DFT results

Cd2ZnO3 (Imm2, No. 44), T = 300 K by r²SCAN → median phonon mean free path for heat conduction 37 nm, median group velocity of heat-carrying phonons 2.2 km s⁻¹, median relaxation time τ of the heat carriers 16 ps
BaTm2NiO5 (Immm), at 300 K by r2SCAN+U → median phonon mean free path for heat conduction 12 nm, median group velocity of heat-carrying phonons 2.7 km s⁻¹, median relaxation time τ of the heat carriers 4.5 ps